Simulation summary

Task: estimate the r2SCAN meta-GGA result for a (112̄0)-oriented surface of rhombohedral Sr₆YAlB₆O₁₈ (space group R3̄).
Answer: surface energy 1.06 J/m2

Task: estimate the r2SCAN meta-GGA result for a (110)-oriented surface of B2 CoFe (space group Pm3̄m).
Answer: surface energy 2.67 J/m2

Q: What does r²SCAN+rVV10 give for a (102)-oriented surface of orthorhombic InY₃S (space group Pnma)?
A: The surface energy is 1.28 J/m2.

Q: What does r2SCAN meta-GGA give for the (1-10) surface of GeMoO4 (space group P-1)?
A: The surface energy is 1.49 J/m2.

Task: estimate the r2SCAN meta-GGA result for a (401)-oriented surface of monoclinic Co₂Fe₈Si (space group C2/m).
Answer: surface energy 2.48 J/m2

Task: estimate the r2SCAN meta-GGA result for the (001) surface of TaVC2 (space group I41/amd).
Answer: surface energy 1.52 J/m2

Task: estimate the r2SCAN meta-GGA result for a (010)-oriented surface of wurtz-stannite CdCu₂SiS₄ (2 S termination above 2 Cu).
Answer: surface energy 0.24 J/m2

Task: estimate the r2SCAN meta-GGA result for a (31̄2̄1)-oriented surface of rhombohedral CoNi₃Te₈ (space group R3̄).
Answer: surface energy 0.38 J/m2

Task: estimate the r2SCAN meta-GGA result for the (10-12) surface of Ta4Rh3 (space group P6/mmm).
Answer: surface energy 2.49 J/m2

Q: What does r2SCAN meta-GGA give for a (010)-oriented surface of monoclinic tellurium trioxide (space group C2/c)?
A: The surface energy is 0.37 J/m2.

Q: What does PET-OMAD-S (machine-learned potential) give for the (001) surface of Cu5Zn6 (space group Immm) (11.3 Å film)?
A: The surface energy is 1.38 J/m2.

Q: What does r²SCAN+rVV10 give for a (0001)-oriented surface of trigonal InZnSbTe (space group P3m1)?
A: The surface energy is 0.26 J/m2.

Task: estimate the r²SCAN+rVV10 result for a (112̄6)-oriented surface of rhombohedral Al₄ScLa (space group R3̄m).
Answer: surface energy 1.39 J/m2

Task: estimate the vdW-DF-cx result for a (110)-oriented surface of tetragonal Cd₂SSe (space group I4̄2d) (slab thickness = 6.3 Å) (remark: doubtful: it includes the strain energy of another functional's geometry).
Answer: surface energy 0.53 J/m2

Q: What does r2SCAN meta-GGA give for a (312̄)-oriented surface of monoclinic Ga₃NiZr₂ (space group Cm) (NM calculation)?
A: The surface energy is 1.64 J/m2.

Q: What does r2SCAN meta-GGA give for a (011̄8)-oriented surface of rhombohedral Cu₃Pt₂ (space group R3̄m)?
A: The surface energy is 1.79 J/m2.

Q: What does GAM give for the (010) surface of MoAs2 (space group C2/m) (8.2 Å film) (remark: doubtful: it includes the strain energy of another functional's geometry)?
A: The surface energy is 1.14 J/m2.

Q: What does r²SCAN+U give for the (10-1) surface of CoMn(PO4)2 (space group P21/m) (ending in 2 O over O)?
A: The surface energy is 0.50 J/m2.

Task: estimate the r2SCAN meta-GGA result for the (110) surface of Ga31SbO48 (space group P1).
Answer: surface energy 1.18 J/m2

Q: What does HSE06 hybrid DFT give for a (100)-oriented surface of orthorhombic Al₂GaAuLa (space group Imm2) (slab thickness = 4.3 Å) (remark: doubtful: it includes the strain energy of another functional's geometry)?
A: The surface energy is 1.22 J/m2.

Q: What does GGA-PBEsol give for a (112̄0)-oriented surface of rhombohedral CaSrNI (space group R3̄m) (slab thickness = 5.8 Å)?
A: The surface energy is 0.66 J/m2.

Q: What does r²SCAN+D3(BJ)-ATM give for a (110)-oriented surface of tetragonal RhTa₄ (space group I4/m) (slab thickness = 15.1 Å)?
A: The surface energy is 3.80 J/m2.

Task: estimate the r²SCAN+rVV10 result for a (100)-oriented surface of orthorhombic AlIn₂PtPd₄ (space group Pbam).
Answer: surface energy 1.57 J/m2

Task: estimate the r2SCAN meta-GGA result for a (112̄0)-oriented surface of rhombohedral Al₄Pr₃LaO₁₂ (space group R32).
Answer: surface energy 1.63 J/m2

Q: What does r2SCAN meta-GGA give for a (110)-oriented surface of tetragonal ScMg₄Ca₃ (space group P4/mmm) (slab thickness = 10.7 Å)?
A: The surface energy is 0.72 J/m2.

Q: What does r2SCAN meta-GGA give for the (111) surface of ScGe (space group Cmcm) (ending in Ge over Sc)?
A: The surface energy is 1.07 J/m2.

Q: What does r2SCAN meta-GGA give for a (021)-oriented surface of triclinic Zr₄O₅N₂ (space group P1)?
A: The surface energy is 1.17 J/m2.

Q: What does HSE06 hybrid DFT give for a (001)-oriented surface of monoclinic BiCuO₃ (space group P2₁/c) (slab thickness = 8.4 Å)?
A: The surface energy is 0.26 J/m2.

Q: What does r2SCAN meta-GGA give for a (101)-oriented surface of tetragonal Y₂SiSe (space group I4₁/amd)?
A: The surface energy is 0.96 J/m2.

Task: estimate the r2SCAN meta-GGA result for a (312̄)-oriented surface of monoclinic WV₄Ti (space group C2/m).
Answer: surface energy 2.54 J/m2

Q: What does r2SCAN meta-GGA give for a (100)-oriented surface of monoclinic Ti₁₂La₂Ba₉O₃₆ (space group Cm) (remark: may be polar)?
A: The surface energy is 1.38 J/m2.

Q: What does r2SCAN meta-GGA give for a (100)-oriented surface of tetragonal cesium azide?
A: The surface energy is 0.17 J/m2.